With r2SCAN meta-GGA, we obtain for the 193Ir Mössbauer parameters of monoclinic IrLi$_2$O$_6$Tl$_2$ [C2/m] an Ir Mössbauer isomer shift with respect to iridium metal of -0.05 mm/s.
Calculations on the 193Ir Mössbauer spectrum of Ir2Pt [I4/mmm] with r2SCAN meta-GGA yield an Ir Mössbauer isomer shift with respect to iridium metal of -0.13 mm/s.
With r2SCAN meta-GGA, we obtain for the 193Ir Mössbauer parameters of tetragonal Ir$_2$LaMg$_2$ [I4/mmm] an Ir Mössbauer isomer shift with respect to iridium metal of 1.96 mm/s.
With r2SCAN meta-GGA, we obtain for the 193Ir Mössbauer parameters of tetragonal GaInIr$_2$ [P4/mmm] an Ir Mössbauer isomer shift with respect to iridium metal of -1.22 mm/s.
With r2SCAN+rVV10, we obtain for the 193Ir Mössbauer parameters of rhombohedral IrLa$_8$Pt$_3$Te$_4$ [R-3m] an Ir Mössbauer isomer shift with respect to iridium metal of 3.67 mm/s.
Calculations on the 193Ir Mössbauer spectrum of CaIrO4 [P21] with r2SCAN meta-GGA yield an Ir Mössbauer isomer shift with respect to iridium metal of 0.58 mm/s.
Calculations on the 193Ir Mössbauer parameters of triclinic IrPdPt$_3$ [P-1] with r2SCAN meta-GGA yield an Ir Mössbauer isomer shift with respect to iridium metal of -0.41 mm/s.
With r2SCAN meta-GGA, we obtain for the 193Ir Mössbauer spectrum of Ir6Al2B [Fm-3m] an Ir Mössbauer isomer shift with respect to iridium metal of -0.29 mm/s.
With r2SCAN meta-GGA, we obtain for the 193Ir Mössbauer spectrum of SrLa2Ir [R3m] an Ir Mössbauer isomer shift with respect to iridium metal of 3.74 mm/s.
With r2SCAN meta-GGA, we obtain for the 193Ir Mössbauer parameters of orthorhombic AuIrZr$_2$ [Amm2] an Ir Mössbauer isomer shift with respect to iridium metal of 1.78 mm/s.
Calculations on the 193Ir Mössbauer parameters of monoclinic Ba$_2$Ir$_2$Sn [C2/c] with r2SCAN meta-GGA yield an Ir Mössbauer isomer shift with respect to iridium metal of 1.41 mm/s.
Calculations on the 193Ir Mössbauer spectrum of Mg8Ir4B [Fd-3m] with r2SCAN meta-GGA yield an Ir Mössbauer isomer shift with respect to iridium metal of 1.04 mm/s.
Calculations on the 193Ir Mössbauer parameters of orthorhombic BIrPd [Fdd2] with r2SCAN meta-GGA yield an Ir Mössbauer isomer shift with respect to iridium metal of -0.03 mm/s.
Calculations on the 193Ir Mössbauer parameters of orthorhombic IrNiS$_4$V [Imma] with r2SCAN meta-GGA yield an Ir Mössbauer isomer shift with respect to iridium metal of -0.72 mm/s.
Calculations on the 193Ir Mössbauer parameters of tetragonal IrNiZr$_4$ [I422] with r2SCAN meta-GGA yield an Ir Mössbauer isomer shift with respect to iridium metal of 2.65 mm/s.
With r2SCAN meta-GGA, we obtain for the 193Ir Mössbauer parameters of monoclinic Al$_{11}$IrMg$_{17}$ [Cm] an Ir Mössbauer isomer shift with respect to iridium metal of 0.22 mm/s.